DFT results

We ran SevenNet-0 (machine-learned potential) on InGaScAlS<sub>6</sub> [Cm, #8] and found that its volume of the conventional unit cell is 412.9 Å³, its number of formula units Z is 2 and its volume per atom is 20.64 Å³.
We ran r²SCAN+U on Mn<sub>3</sub>Ti<sub>3</sub>O<sub>8</sub> [P2/c, #13] and found that its volume of the unit cell is 325.4 Å³, its number of atoms in the cell is 28 and its volume per atom is 11.62 Å³.
When delta-Al<sub>3</sub>Ni<sub>2</sub> [P-3m1, #164] is calculated with PBEsol, the cell volume (Z = 1) is 67.43 Å³.
We ran vdW-DF3-opt1 on Mo<sub>5</sub>Si [Cmmm, #65] and found that its unit-cell volume is 178.9 Å³, its number of formula units Z is 2 and its volume per atom is 14.91 Å³.